Calculated properties

r2SCAN with independent particles and G0W0's gap, at long wavelengths run on Mg4CdTe5 (space group P3m1, No. 156) finished: Δn(ω→0) in the IPA = 0.013, independent-particle refractive index in the long-wavelength limit = 2.25
PBEsol run on Fe6PtPd (space group C2/m), C2/m order finished: magnetic moment per atom = 2.06 μB per atom
r²SCAN run on Y2MoO4(SeO3)2 (space group P-1, No. 2) finished: 4d-projected electron count per Y site in the occupied bands = 1.1, normalized first moment of the occupied Y 4d projected density of states about the VBM = -3.53 eV, 4d-projected electron count per Mo site in the occupied bands = 3.4, normalized first moment of the occupied Mo 4d projected density of states about the VBM = -4.41 eV, 4p-projected electron count per Se site in the occupied bands = 2.1, normalized first moment of the occupied Se 4p projected density of states about the VBM = -4.93 eV
r²SCAN run on GeSiB5 (space group C2) finished: mass per unit volume = 3.41 g/cc, decomposition energy (negative if stable) = 39 meV/atom, cohesive energy (E_coh) = 5.64 eV/atom
r2SCAN+rVV10 with HSE06 band edges run on TiSnO3 (space group P21/m, No. 11), tin vacancy (V_Sn), at the chemical potential limit most favorable to the defect (remark: further charges may be stable) finished: defect formation energy with EF halfway between the VBM and CBM = 1.17 eV
r2SCAN+rVV10 with HSE06 band edges run on Sr3TeS2 (space group Immm), N on Te's site finished: zero-phonon energy for electron capture at a centre of charge 0 = 1.50 eV, Franck–Condon shift for electron capture at charge 0 = 0.77 eV, average phonon energy ⟨ħω⟩ for electron trapping at a defect of charge 0 = 18 meV, lower-bound estimate of the Huang–Rhys parameter S for electron trapping in charge state 0 = 42.9, classical electron capture barrier for charge state 0 = 0.17 eV, photoluminescence peak energy for radiative recombination of a conduction-band electron with the defect in charge state 0 = 0.73 eV
r²SCAN run on TaCr2 on 4H-SiC(000-1) finished: areal energy density of the interface = 2.05 J/m^2
PET-OMAD-S (machine-learned potential) run on InGa3PNBi2 (space group Pmm2, No. 25) (remark: without LO-TO splitting) finished: maximum zone-center phonon frequency (no LO-TO splitting) = 493 1/cm
r²SCAN run on Hf2ZrCo2Si3 (space group Cmcm, No. 63) finished: average spin moment per Co atom including induced moments = 0.72 μ_B
r2SCAN+rVV10 run on CsKSiSe2S (space group C2/m) finished: mean atomic volume = 32.0 Å^3/atom
PBEsol run on K2TlPO4 (space group Imm2, No. 44) finished: computed energy band gap = 3.73 eV
r2SCAN+rVV10 run on SrCa2Te3 (space group Immm, No. 71), at a temperature of 300 K finished: intragranular κ_lat along the a axis (grain size 100 nm) = 4.1 W m-1 K-1, κL along b in a single 100 nm grain = 5.0 W m-1 K-1, grain-interior phonon thermal conductivity parallel to c at 100 nm grain size = 3.4 W m-1 K-1